compound & symmetry & functional & remark & surface energy [J/m2] \\
\hline
orthorhombic Sr$_{2}$YCu$_{2}$GaO$_{7}$ (110) & Ima2 & DFT (r2SCAN) & may be polar & 1.24 \\